Calculated properties

* VPd3 (space group Pm-3m), +1.5% uniaxial strain along [001]: WC magnetic moment 0.32 μB per atom
* Mg₃Al₃N₅ (space group P2/m): HSE magnetic moment 0.00 μB per atom
* Mn₄Rh₈Ga₃Ge (space group R3̄m): r²SCAN magnetic moment 1.12 μB per atom
* Gd(NO₃)(OH)₂ (space group P2₁): vdW-DF-cx (remark: in its own antiferromagnetic order) magnetic moment 0.00 μB per atom